DFT results

Within PBEsol, with HSE06's band energies, Ba2CuO4Sc [P4/mmm] is found to have an n-type weighted mobility of 38 cm²/Vs and an electron mobility μn parallel to c (tetragonal, trigonal or hexagonal symmetry) of 10 cm²/Vs.